## Sc-Mg compound Sc5Mg in P4/mmm
r²SCAN results
unit cell volume (6 atoms): 148.5 Å³

## molybdenum rhenium sulfide (MoReS4) in C2/m
PBE+D3(BJ) results
unit cell volume: 408.5 Å³
number of formula units Z: 4
volume per atom: 17.02 Å³

## VNi2Ge in I4/mmm
GGA-PBEsol results
unit cell volume (8 atoms): 94.13 Å³

## Li-Gd-Au compound Li2GdAu4 in I4/mmm
GGA-PBEsol results
unit cell volume: 251.6 Å³
number of formula units Z: 2

## lithium copper sulfide (LiCuS2) in Pnnm
vdW-DF2 results
unit cell volume (8 atoms): 147.1 Å³

## HgBeGe2As4 in I-42m
r²SCAN results
unit cell volume: 358.0 Å³
number of formula units Z: 2

## HfSi2O6 in C2/c
r²SCAN results
unit cell volume: 456.1 Å³
number of formula units Z: 4

## rubidium terbium zirconium sulfide (Rb2Tb2ZrS6) in C2/m
r²SCAN+rVV10 results
unit cell volume: 618.6 Å³
number of atoms in the cell: 22

## Ce-Pt-Zn compound CePtZn in Pnma
r²SCAN+rVV10 results
unit cell volume (12 atoms): 242.3 Å³

## Hf-Ta-Nb compound HfTa3Nb4 in Cmmm
MACE-MPA-0 (machine-learned potential) results
unit cell volume (Z = 2): 300.8 Å³
volume per atom: 18.80 Å³

## lead platinum oxide (PbPtO3) in R-3
r²SCAN results
unit cell volume (hexagonal axes): 496.8 Å³
number of formula units Z: 6

## Ta-Ti-Rh compound Ta3TiRh4 in I4/mmm
HSE12s results
unit cell volume (16 atoms): 243.5 Å³
volume per atom: 15.22 Å³

## tantalum molybdenum nitride (TaMoN2) in P2
GGA-PBEsol results
unit cell volume: 41.09 Å³
number of atoms in the cell: 4

## titanium tantalum silicide (TiTa2Si6) in C222
GGA-PBE results
unit cell volume (Z = 2): 259.7 Å³

## magnesium tantalum nitride (MgTaN2) in I4_1/amd
PET-OMat-S (machine-learned potential) results
unit cell volume (Z = 4): 165.5 Å³

## WSeS (tungsten sulfide selenide) in P-3m1
optB88-vdW results
unit cell volume: 118.7 Å³
number of atoms in the cell: 6
volume per atom: 19.79 Å³